Simulation summary

Q: What does r²SCAN give for monoclinic FeIrS4 in P2_1/c?
A: The iron 3d density of states at the Fermi energy per eV per iron atom is 1.11, the iridium 5d density of states at the Fermi energy per eV per iridium atom is 0.38 and the sulfur 3p density of states at the Fermi energy per eV per sulfur atom is 0.34.

Task: estimate the r²SCAN result for La2NiAg in P4/mmm.
Answer: lanthanum 5d density of states at the Fermi energy per eV per lanthanum atom 1.24, lanthanum 4f density of states at the Fermi energy per eV per lanthanum atom 0.15, nickel 3d density of states at the Fermi energy per eV per nickel atom 0.66 and silver 4d density of states at the Fermi energy per eV per silver atom 0.073

Task: estimate the r²SCAN result for tetragonal BaMnAgP in P4/nmm.
Answer: barium 5d density of states at the Fermi energy per eV per barium atom 0.44, manganese 3d density of states at the Fermi energy per eV per manganese atom 0.43, silver 4d density of states at the Fermi energy per eV per silver atom 0.013 and phosphorus 3p density of states at the Fermi energy per eV per phosphorus atom 0.042

Task: estimate the r²SCAN result for orthorhombic La4RhAu3 in Pmm2.
Answer: lanthanum 5d density of states at the Fermi energy per eV per lanthanum atom 0.86, lanthanum 4f density of states at the Fermi energy per eV per lanthanum atom 0.096, rhodium 4d density of states at the Fermi energy per eV per rhodium atom 0.20 and gold 5d density of states at the Fermi energy per eV per gold atom 0.048